At the r2SCAN level, CoRuCrO4 (space group Imma, orthorhombic) shows a calculated E_g sampled on the k-grid (possibly larger than the full-zone gap, set to 0 when less than 0.1 eV) of 0.00 eV.